Computed values

MgSn₅N₄ [No. 187] by r²SCAN+rVV10 -> magnetic moment 0.00 μB/formula unit
Y₂UO₆ [No. 164] by r2SCAN -> magnetic moment 0.00 μB per formula unit